Computed values

LDA gives a neutral nickel interstitial in BiLaNi in F$\bar{4}$3m (vs. pure elements, 24 atoms/cell) (remark: doubtful: it includes the strain energy of another functional's geometry) an energy of formation of 1.3 eV.